DFT results

Task: estimate the r2SCAN+rVV10 result for Mn2GeBr6 [C2/m].
Answer: mean spacing of the layers 6.275 Å